According to DFT-r2SCAN, Si–Al–O–N glass (28.8 at.% Si, 10.7 at.% Al, 34.5 at.% O and 26 at.% N) (remark: a learned potential made the glass) has a low-frequency dielectric constant of 6.973.
At the r2SCAN+rVV10 level, amorphous As14Se59Te27 (remark: a learned potential made the glass) shows an εs of 18.9.
According to DFT-r2SCAN, Hf–Al–Y–O glass (24.3 at.% Hf, 9.1 at.% Al, 1.8 at.% Y and 64.9 at.% O) (remark: a learned potential made the glass) has a low-frequency dielectric constant of 16.077.
According to DFT-r2SCAN, Sn–Ge–Ga–O glass (26.6 at.% Sn, 5.4 at.% Ge, 1.7 at.% Ga and 66.4 at.% O) (remark: a learned potential made the glass) has a low-frequency dielectric constant of 14.501.